- ruthenium zinc germanide Ru2ZnGe in P4/mmm, no. 123: PET-OMat-S (machine-learned potential) cell volume (Z = 1) 55.60 Å³, volume per atom 13.90 Å³
- titanium zinc aluminum carbide Ti6ZnAlC2 in P4/mmm, no. 123: r²SCAN cell volume V 143.8 Å³, number of formula units Z 1, volume per atom 14.38 Å³
- LiPt2 in Fd-3m: SevenNet-0 (machine-learned potential) volume of the conventional unit cell (Z = 8) 413.7 Å³
- Ag3Cu intermetallic in P4/nmm, no. 129: MACE-MPA-0 (machine-learned potential) unit-cell volume 132.3 Å³, number of atoms in the cell 8, volume per atom 16.53 Å³
- lithium rhodium uranium sulfide Li3Rh2US6 in C2/m, no. 12: r²SCAN volume of the conventional unit cell (Z = 2) 409.2 Å³, volume per atom 17.05 Å³
- barium strontium niobium oxide BaSrNb2O6 in P4/mmm, no. 123: GGA-PBEsol cell volume (10 atoms) 132.8 Å³
- Cd4Zn2SeTe5 in Pmm2, no. 25: SevenNet-0+D3(BJ) (machine-learned potential) volume of the conventional unit cell 376.5 Å³, number of formula units Z 1
- Mg2Sb3As in Cm, no. 8: r²SCAN unit cell volume 970.8 Å³, number of atoms in the cell 36
- Pd8SnAs2 in P-1: PET-MAD-S 1.6 (machine-learned potential) unit-cell volume (Z = 1) 174.8 Å³
- Mn2B in I4/mcm: PET-OMat-S (machine-learned potential) unit cell volume (Z = 4) 105.4 Å³
- Mg6ScHf5N12 in P2/m: r²SCAN unit cell volume (24 atoms) 267.6 Å³
- PtTeF2 in P21/m, no. 11: r2SCAN+rVV10 unit cell volume 137.1 Å³, number of formula units Z 2
- Ca2ClFAt2 in P-4m2: rVV10 cell volume V 174.3 Å³, number of atoms in the cell 6
- Ag2InGaO4 in P2/m: r2SCAN+rVV10 unit-cell volume 105.3 Å³, number of formula units Z 1
- barium zirconium tin oxide Ba3Zr2SnO9 in P-3m1, no. 164: GGA-PBEsol volume of the conventional unit cell (15 atoms) 215.7 Å³, volume per atom 14.38 Å³
- Zn5CdSSe5 in P3m1, no. 156: GGA-PBEsol unit cell volume (Z = 1) 273.6 Å³